Q: What does Boltzmann equation in r2SCAN+rVV10 give for Ag3P6Si3Sn2 (I-43m, cubic) (temperature: 300)?
A: The mean width of the phonons, as a share of their frequency, in r2SCAN with dispersion forces at 300 K is 1.9 %.